Task: estimate the r²SCAN result for BiCdKNaSbZn (P3m1).
Answer: cell volume (6 atoms) 179.9 Å³

Task: estimate the GGA-PBEsol result for BBePaW (P2$_1$2$_1$2$_1$).
Answer: cell volume 218.7 Å³ and number of atoms in the cell 16

Task: estimate the MS-B86bl result for wurtzite-derived N$_3$PZn$_2$.
Answer: cell volume (Z = 4) 255.6 Å³

Task: estimate the r²SCAN result for CClLaN$_2$ (P2$_1$/m).
Answer: cell volume 160.2 Å³ and number of atoms in the cell 10

Q: What does PET-OMAD-S (machine-learned potential) give for NaPb$_3$ (Pm-3m)?
A: The cell volume (4 atoms) is 114.3 Å³ and the volume per atom is 28.59 Å³.

Q: What does HSE give for Hf$_3$O$_8$Ti (I-42m)?
A: The cell volume is 261.0 Å³, the number of formula units Z is 2 and the volume per atom is 10.87 Å³.

Q: What does r2SCAN+rVV10 give for boron nitride (P-6m2)?
A: The cell volume is 34.96 Å³ and the number of atoms in the cell is 4.

Task: estimate the SevenNet-l3i5 (machine-learned potential) result for Cu$_3$Mo$_4$O$_{12}$Y (Im-3).
Answer: cell volume 458.7 Å³ and number of formula units Z 2

Task: estimate the r2SCAN+rVV10 result for HgMg$_{30}$Se$_{32}$Zn (Pm-3m).
Answer: cell volume (Z = 1) 1299 Å³

Task: estimate the r²SCAN result for AlGeSb (R-3m).
Answer: cell volume (hexagonal axes, Z = 6) 498.5 Å³ and volume per atom 27.70 Å³

Q: What does GGA-PBEsol give for NaLiB12C2 (Pm)?
A: The cell volume (16 atoms) is 122.9 Å³.

Task: estimate the r²SCAN result for CScTi (R-3m).
Answer: cell volume (hexagonal axes, 72 atoms) 1104 Å³